With r²SCAN, we obtain for AuScO2 (space group R-3m, rhombohedral) a r²SCAN fraction of the positive part of CTE(300 K) compensated by modes with γ_i < 0 of 12 % and an α_V/3 at 300 K (r2SCAN, full QHA) of 5.8 10⁻⁶/K.